Formula & Space group & Case & Functional & Remark & Result \\
\hline
Y2MnCoSi2C & Cm & - & hybrid DFT (HSE06) & - & theoretical band gap 0.00 eV \\
ordered WSi$_{0.75}$Ge$_{1.25}$ & Imm2, #44 & P = 15 GPa & PET-OMAD-S (machine-learned potential) & - & lowest Γ-point phonon frequency excluding acoustic modes (imaginary reported as negative) 148.9 cm-1 \\
Pt(100) [Fm$\bar{3}$m] deposited on BaTe$_{2}$(112) [I4/mcm], lattice match 2 & - & - & r²SCAN+rVV10 & - & shortest nearest-neighbor distance across the interface 2.55 Å; interface dipole Δ 1.91 eV \\
β-strontium cyanamide & - & - & PET-OMat-S (machine-learned potential) & - & mean κ$_{lat}$ (T = 300 K) 6.040 W/mK; lattice thermal conductivity perpendicular to the c axis at room temperature 5.925 W/mK; c-axis component of the lattice thermal conductivity tensor at room temperature 6.268 W/mK; isotopically pure lattice thermal conductivity κ$_{pure}$ at room temperature, averaged over x, y and z 6.056 W/mK \\
NaCa$_{2}$GaF$_{8}$ & Cmmm, #65 & - & DFT (r2SCAN) & - & magnitude of the Ca quadrupole coupling constant 1.82 MHz; highest Ca NQR frequency 0.381 MHz; V$_{zz}$(Ga) 2.76 ×10²¹ V/m²; electric field gradient asymmetry η at the gallium nucleus 0.66; magnitude of the Ga quadrupole coupling constant 11.4 MHz; highest Ga NQR frequency 6.10 MHz \\
hexagonal La2O3 & P-3m1 & N on O's site next to N on O's site & hybrid DFT (HSE06) & a level of N_O–N_O may be missing & ε(3+/2+) − E$_{v}$ 2.38 eV; E$_{c}$ − ε(3+/2+) 2.93 eV; ε(2+/2-) − E$_{v}$ 3.01 eV; E$_{c}$ − ε(2+/2-) 2.30 eV \\
V$_{2}$AlC(0001) [P6$_{3}$/mmc] on ZrO$_{2}$(001) [P4$_{2}$/nmc] & - & - & r²SCAN+rVV10 with HSE06 band edges & this method failed a lab check: a barrier's change between two metals on one substrate & E$_{c}$ − E$_{F}$ at the interface 0.839 eV; E$_{F}$ − E$_{v}$ at the interface 4.85 eV \\
Ba$_{2}$W$_{2}$N$_{5}$ & C2/m, #12 & - & r²SCAN+rVV10 & - & MFP below which phonons contribute 50% of κ$_{lat}$ at room temperature (r²SCAN, BTE) 4.1 nm; relative weight of four-phonon processes in the scattering of heat-conducting phonons at room temperature (r2SCAN Boltzmann transport) 22.6 % \\
I4/mmm NbPd3(001) on Pm-3m NdZn(110) & - & - & r²SCAN+rVV10 & - & work of separation 3.13 J m-2; shortest nearest-neighbor distance across the interface 2.52 Å; V$_{CPD}$ 1.29 eV \\
Tl$_{2}$FeTiO$_{6}$ & R3, #146 & - & r²SCAN+U & - & total magnetic moment per atom 0.00 μ_B/atom \\
CdBeZn$_{2}$S$_{4}$ & P3m1, #156 & constrained to the MgBeZn$_{2}$S$_{4}$ lattice & DFT (PBEsol) & - & lowest Γ-point phonon frequency excluding acoustic modes (imaginary reported as negative) 40.13 cm-1 \\
Ni$_{2}$VPO$_{7}$ & Cm, #8 & - & DFT (r2SCAN) & - & lowest Γ-point phonon frequency excluding acoustic modes (imaginary reported as negative) 132.1 cm-1 \\